| crystal | symmetry | expt. | theory | result |
|---|---|---|---|---|
| SrRuCuZn | R3m, #160 | - | r²SCAN | elastic modulus C33 105.2 GPa; elastic modulus C44 11.43 GPa; ν_VRH 0.319 |
| niningerite (MgS) | - | - | r²SCAN | elastic modulus C33 151 GPa; elastic modulus C44 60.2 GPa; elastic modulus C66 60.2 GPa |
| Mg2Hf2Sc | I4/mmm, #139 | - | PBEsol | elastic modulus C33 93.27 GPa; elastic modulus C44 59.02 GPa; ν_VRH 0.260; aggregate compressional wave velocity VP 4.175 km/s; polycrystalline transverse sound velocity 2.379 km/s; Debye temperature from elastic constants 282.7 K |
| CdSiP2 | I-42d | - | RPBE | elastic modulus C33 93.7 GPa; elastic modulus C44 51.6 GPa; elastic modulus C66 47.4 GPa |
| RbCaSbCl6 | P312 | - | PBEsol | elastic modulus C33 11.45 GPa; elastic modulus C44 6.12 GPa; ν_VRH 0.334; aggregate compressional wave velocity VP 2.789 km/s; polycrystalline transverse sound velocity 1.392 km/s; Debye temperature from elastic constants 144.5 K |
| chalcopyrite ZnSnAs2 | - | - | r²SCAN | elastic modulus C33 95.7 GPa; elastic modulus C44 46.5 GPa; elastic modulus C66 46.5 GPa |
| bertrandite Be4Si2O7(OH)2 | - | - | PBE+D3 | elastic modulus C33 225 GPa; elastic modulus C44 90.8 GPa; elastic modulus C66 61.7 GPa |
| Pb | Fm-3m | C44 14.4 GPa (single crystal, 293 K, adiabatic, vibrating rod resonance) | PBE+D3 | elastic modulus C33 53.8 GPa; elastic modulus C44 20.3 GPa; elastic modulus C66 20.3 GPa |
| kagome-staircase Ni3V2O8 | - | - | LAK | elastic modulus C33 234 GPa; elastic modulus C44 61.9 GPa; elastic modulus C66 67.7 GPa |
| baryte (BaSO4) | - | - | r2SCAN+D4 | elastic modulus C33 114 GPa; elastic modulus C44 8.0 GPa; elastic modulus C66 27.2 GPa |
| La2Cu2S5 | P42/m, #84 | - | PBEsol | elastic modulus C33 140.6 GPa; elastic modulus C44 17.85 GPa; ν_VRH 0.357; aggregate compressional wave velocity VP 4.646 km/s; polycrystalline transverse sound velocity 2.192 km/s; Debye temperature from elastic constants 265.0 K |
| Mg2Pd3Zn | P4/mmm, #123 | - | PBEsol | elastic modulus C33 147.4 GPa; elastic modulus C44 76.98 GPa; ν_VRH 0.310; aggregate compressional wave velocity VP 4.888 km/s; polycrystalline transverse sound velocity 2.564 km/s; Debye temperature from elastic constants 347.0 K |
| Ti4IrAu | P4/mmm, #123 | - | HSE06 | elastic modulus C33 209.9 GPa; elastic modulus C44 121.9 GPa; ν_VRH 0.273; aggregate compressional wave velocity VP 5.445 km/s; polycrystalline transverse sound velocity 3.041 km/s; Debye temperature from elastic constants 399.6 K |
| alpha-Zr | - | C33 173 GPa, C44 32 GPa (hexagonal, single crystal, 293 K), C66 35.3 GPa (α, single crystal, 298 K) | rVV10 | elastic modulus C33 168 GPa; elastic modulus C44 26.9 GPa; elastic modulus C66 40.7 GPa |
| HfGeO4 | I41/a | - | rev-vdW-DF2 | elastic modulus C33 331 GPa; elastic modulus C44 79.6 GPa; elastic modulus C66 102 GPa |
| MgTiCl6 | R-3, #148 | - | HSE06 | elastic modulus C33 64.17 GPa; elastic modulus C44 23.99 GPa; ν_VRH 0.164; aggregate compressional wave velocity VP 4.428 km/s; polycrystalline transverse sound velocity 2.807 km/s; Debye temperature from elastic constants 322.4 K |